DFT results

Calculations on Pd3Sn (Pmmn, #59) with r2SCAN yield a cell volume V of 128.0 Å³, a number of formula units Z of 2 and a volume per atom of 16.00 Å³.
Calculations on LaIr3Pt2 (P6/mmm) with MS-PBEl yield a cell volume V (6 atoms) of 106.3 Å³.
With PET-OMat-S (machine-learned potential), we obtain for Na3As-type trisodium antimonide a cell volume V of 239.3 Å³ and a number of formula units Z of 2.
With r2SCAN, we obtain for YRhP (P6_3/mmc, #194) a cell volume V (Z = 2) of 111.4 Å³ and a volume per atom of 18.56 Å³.
Calculations on Li2IrI6 (P-31m, #162) with vdW-DF2 yield a cell volume V of 312.5 Å³ and a number of atoms in the cell of 9.
Calculations on NiRh5 (P-6m2, #187) with r2SCAN yield a cell volume V (Z = 1) of 80.21 Å³ and a volume per atom of 13.37 Å³.
With PBEsol, we obtain for NaCuSe (P4/nmm, #129) a cell volume V (6 atoms) of 110.5 Å³.
Calculations on molybdenum (Mo) with PW91 yield a cell volume V (2 atoms) of 31.55 Å³.
Calculations on ZrTiV3Ir (R3m, #160) with r2SCAN yield a cell volume V (hexagonal axes) of 282.6 Å³ and a number of atoms in the cell of 18.
With r2SCAN+rVV10, we obtain for Mg3HgSe4 (I-42m, #121) a cell volume V of 427.4 Å³ and a number of formula units Z of 2.
With MACE-MPA-0 (machine-learned potential), we obtain for CoTiAl6 (P-6m2) a cell volume V of 123.9 Å³, a number of formula units Z of 1 and a volume per atom of 15.49 Å³.
Calculations on BeZn2CdSeTe3 (Pm, #6) with r2SCAN yield a cell volume V (Z = 1) of 216.6 Å³.
With r2SCAN, we obtain for BaRh3Pb6 (Cmcm, #63) a cell volume V of 1031 Å³ and a number of formula units Z of 4.
Calculations on Pb6SeTe5 (P2/m) with PET-MAD-S 1.6 (machine-learned potential) yield a cell volume V (12 atoms) of 410.6 Å³.
Calculations on Mg3Zn3SSe2Te3 (Pm, #6) with PBEsol yield a cell volume V of 318.7 Å³ and a number of formula units Z of 1.
With r2SCAN+rVV10, we obtain for CsAs4O6Cl (R-3m, #166) a cell volume V (hexagonal axes, 36 atoms) of 783.0 Å³ and a volume per atom of 21.75 Å³.
With rVV10, we obtain for SnPbAs2 (R3m, #160) a cell volume V (hexagonal axes) of 326.1 Å³, a number of formula units Z of 3 and a volume per atom of 27.17 Å³.
Calculations on CuGe4Se3Te2 (I4mm, #107) with optB88-vdW yield a cell volume V (Z = 2) of 495.3 Å³ and a volume per atom of 24.76 Å³.
Calculations on NaLi7O4 (Imm2, #44) with r2SCAN yield a cell volume V of 242.8 Å³ and a number of atoms in the cell of 24.
With r2SCAN, we obtain for Mg4Nb2O9 (P-3c1) a cell volume V (Z = 2) of 322.8 Å³.
Calculations on Zr2SnPtS8 (C2/m) with PBE yield a cell volume V of 558.1 Å³ and a number of atoms in the cell of 24.
Calculations on CuAgHgGeSe3Te (P1) with LDA yield a cell volume V of 204.0 Å³ and a number of atoms in the cell of 8.
With r2SCAN+rVV10, we obtain for Co2Al2S5 (Pm, #6) a cell volume V of 339.5 Å³ and a number of atoms in the cell of 18.
With PBEsol, we obtain for half-Heusler LuNiSb (F-43m, #216) a cell volume V of 235.7 Å³ and a number of formula units Z of 4.